Calculated properties

Calculations on YScIr4B4 (F222, orthorhombic) with r²SCAN yield a cell volume V of 568.4 Å³ and a number of atoms in the cell of 40.
With r²SCAN, we obtain for CoMnS3 (P21/m) (remark: doubtful) a cell volume V (10 atoms) of 163.4 Å³ and a volume per atom of 16.34 Å³.
With r²SCAN, we obtain for CeIrSb (Pnma, orthorhombic) a unit cell volume of 263.8 Å³, a number of atoms in the cell of 12 and a volume per atom of 21.98 Å³.
Calculations on NiMnAsO6 (P-31c, trigonal) with r2SCAN+U yield a conventional cell volume (Z = 2) of 173.0 Å³.